Calculated properties

r²SCAN run on MgH4C4O6 in I222 finished: averaged LO-phonon energy ELO = 63 meV
r²SCAN run on PbSn(PO4)2 in P21/c finished: averaged LO-phonon energy ELO = 42 meV
r²SCAN run on Ca5P8 in C2/m finished: averaged LO-phonon energy ELO = 34 meV
r2SCAN+rVV10 and r2SCAN run on antimony sulfide bromide in Pnma finished: averaged LO-phonon energy ELO = 18 meV
r²SCAN run on luzonite Ga3AlAs4 in P-43m finished: averaged LO-phonon energy ELO = 37 meV
r2SCAN+rVV10 and r2SCAN run on SrLaAuSeS2 in Cmcm finished: averaged LO-phonon energy ELO = 24 meV
r2SCAN+rVV10 and r2SCAN run on γ′-GaSe in R-3m finished: averaged LO-phonon energy ELO = 31 meV
r2SCAN+rVV10 and r2SCAN run on PdSe2O5 in C2/c finished: averaged LO-phonon energy ELO = 51 meV
r2SCAN+rVV10 and r2SCAN run on bismuth sulphide in R-3c finished: averaged LO-phonon energy ELO = 30 meV
r²SCAN run on Zr2RuPtSb2 in I-42d finished: averaged LO-phonon energy ELO = 30 meV
r2SCAN+rVV10 and r2SCAN run on KAsSe2 in Cc finished: averaged LO-phonon energy ELO = 18 meV
r2SCAN+rVV10 and r2SCAN run on MgHg2S3 in Cmc21 finished: averaged LO-phonon energy ELO = 27 meV
r²SCAN run on ternary skutterudite Ge3Ir2S3 in R-3 finished: averaged LO-phonon energy ELO = 29 meV
r2SCAN+rVV10 and r2SCAN run on InGeAsS in P3m1 finished: averaged LO-phonon energy ELO = 34 meV
r2SCAN+rVV10 and r2SCAN run on Cd4TeSeS2 in I-42m finished: averaged LO-phonon energy ELO = 30 meV
r2SCAN+rVV10 and r2SCAN run on W3MoSe2S6 in P-6m2 finished: averaged LO-phonon energy ELO = 37 meV